Simulation summary

[r²SCAN] Ti3CuC (Pm-3m, #221): shortest Ti–C distance = 2.06 angstrom, shortest Ti–Cu distance = 2.91 angstrom
[r2SCAN+rVV10] SrAu2As4 (Fddd, #70): smallest arsenic–arsenic separation d_min = 2.44 angstrom, shortest Au–As distance = 2.45 angstrom, shortest Sr–As distance = 3.31 angstrom
[r²SCAN] Fe2Co3Ni4 (C2/m, #12): shortest Co–Ni distance = 2.43 angstrom, shortest Fe–Co distance = 2.44 angstrom
[r2SCAN+U] In2UMoO8 (Cmmm, #65): shortest Mo–O distance = 1.97 angstrom, shortest U–O distance = 2.06 angstrom, shortest In–O distance = 2.13 angstrom
[r²SCAN] Nb5W4 (I4/mmm): smallest tungsten–tungsten separation d_min = 2.75 angstrom, shortest Nb–W distance = 2.77 angstrom
[r²SCAN] Ni3Sn(PO4)4 (Pm, #6): shortest P–O distance = 1.50 angstrom, shortest Ni–O distance = 1.85 angstrom, shortest Sn–O distance = 2.00 angstrom
[r²SCAN] Rh4Sn3Si (Pm, #6): shortest Rh–Si distance = 2.41 angstrom, shortest Rh–Sn distance = 2.57 angstrom
[r²SCAN] PdPt14Al (Amm2, #38): shortest Pt–Al distance = 2.72 angstrom, smallest platinum–platinum separation d_min = 2.73 angstrom, shortest Pd–Pt distance = 2.74 angstrom
[r²SCAN] CaPdGe (P-62m, #189): shortest Pd–Ge distance = 2.68 angstrom, shortest Ca–Pd distance = 2.91 angstrom
[r2SCAN+rVV10] K3TlU2Se6 (C2/m): shortest U–Se distance = 2.68 angstrom, shortest K–Se distance = 3.16 angstrom, shortest Tl–Se distance = 3.20 angstrom
[r²SCAN] VRhPt (Cmcm): shortest V–Rh distance = 2.57 angstrom, shortest V–Pt distance = 2.70 angstrom
[r2SCAN+rVV10] CsRb2YBr6 (P21/c, #14): shortest Y–Br distance = 2.79 angstrom, shortest Rb–Br distance = 3.36 angstrom, shortest Cs–Br distance = 3.46 angstrom